Computed values

| Crystal | Space group | Theory | Permittivity at 633 nm (ε1) | Permittivity at 633 nm (ε2) |
|---|---|---|---|---|
| Ca2Pt4P3 | I-4m2 | r2SCAN meta-GGA | 1.7 | 14 |
| orthorhombic Al5 Cu5 Y2 | #47 | r2SCAN meta-GGA | 3.0 | 21 |
| SnBi2As3 | I4/mmm | r2SCAN+rVV10 | -46 | 24 |
| hexagonal In3 Mg3 Sn1 | #176 | r2SCAN meta-GGA | -41 | 16 |
| tetragonal Ga9 Hf1 Sc2 | #123 | r2SCAN meta-GGA | -4.4 | 31 |
| monoclinic Nb1 Pt8 Zn2 | #12 | r2SCAN meta-GGA | 0.64 | 33 |
| tetragonal Al2 Co1 Rh1 | #123 | r2SCAN meta-GGA | 1.5 | 18 |
| orthorhombic Ag1 Au6 Zn5 | #65 | r2SCAN meta-GGA | -15 | 6.5 |
| CuAsTe | Pnma | r2SCAN meta-GGA | 9.7 | 12 |
| orthorhombic ordered Mg2.75Zn2.25Cu | #65 | r2SCAN meta-GGA | -30 | 20 |
| CaLaIrPd | F-43m | r2SCAN meta-GGA | -4.3 | 17 |
| orthorhombic Pt2 Zn3 | #43 | r2SCAN meta-GGA | -3.7 | 16 |
| Sc2Co3Pt | P63/mmc | r2SCAN meta-GGA | -3.2 | 25 |
| L12 TaIr3 | - | r2SCAN meta-GGA | 27 | 24 |
| orthorhombic Ca2 Ni1 Pd2 | #71 | r2SCAN meta-GGA | -3.9 | 15 |
| hexagonal Ni20 P13 Zr6 | #174 | r2SCAN meta-GGA | 2.4 | 18 |
| rhombohedral Al1 Co4 Fe2 Si1 | #166 | r2SCAN meta-GGA | 24 | 29 |
| Pd5PtIn2 | Pbam | r2SCAN meta-GGA | -12 | 31 |
| tetragonal La3 Pd12 Sn1 | #123 | r2SCAN meta-GGA | 8.6 | 20 |
| tetragonal Al1 Ni5 Zn4 | #123 | r2SCAN meta-GGA | -8.0 | 14 |
| monoclinic As1 Ir1 Sn1 | #14 | r2SCAN meta-GGA | 5.8 | 9.8 |
| orthorhombic Au6 Li5 Sn1 | #71 | r2SCAN meta-GGA | -20 | 20 |
| HfZr2N3 | Immm | r2SCAN meta-GGA | -15 | 2.1 |
| cubic Cu1 Hf1 Mo1 Zr1 | #216 | r2SCAN meta-GGA | -7.8 | 24 |